Computed values

| Crystal | Symmetry | Case | Theory | Result |
|---|---|---|---|---|
| Mn$_2$CrSnS$_6$ | R3, No. 146 | - | PBEsol+DMFT | largest paramagnetic-state d-shell local moment at long times 4.092 Bohr magnetons; largest instantaneous d-shell magnetic moment 4.193 Bohr magnetons |
| Sr2CuO3 | Immm | B substituting for Cu, 1 in 5 | PBEsol+DMFT | largest paramagnetic-state d-shell local moment at long times 0.022 Bohr magnetons; largest instantaneous d-shell magnetic moment 0.318 Bohr magnetons |
| Pt$_2$Ni | I4/mmm, No. 139 | (100) surface, 6.8-Å-thick slab | PBEsol+DMFT | largest paramagnetic-state d-shell local moment at long times 0.799 Bohr magnetons; largest instantaneous d-shell magnetic moment 1.075 Bohr magnetons |
| Co5AlCu | I4mm | - | PBEsol+DMFT | largest paramagnetic-state d-shell local moment at long times 0.939 Bohr magnetons; largest instantaneous d-shell magnetic moment 1.646 Bohr magnetons; mass enhancement factor 2.325 |
| Mo$_3$MnIr$_4$ | Cmmm, No. 65 | - | PBEsol+DMFT | largest paramagnetic-state d-shell local moment at long times 2.109 Bohr magnetons; largest instantaneous d-shell magnetic moment 2.826 Bohr magnetons |
| MnFe$_2$Ge | F$\bar{4}$3m, No. 216 | - | PBEsol+DMFT | largest paramagnetic-state d-shell local moment at long times 2.213 Bohr magnetons; largest instantaneous d-shell magnetic moment 2.513 Bohr magnetons |
| TlCdCrBr$_6$ | P312, No. 149 | in the unit cell of TlCdCrCl$_6$ | PBEsol+DMFT | largest paramagnetic-state d-shell local moment at long times 3.134 Bohr magnetons; largest instantaneous d-shell magnetic moment 3.314 Bohr magnetons |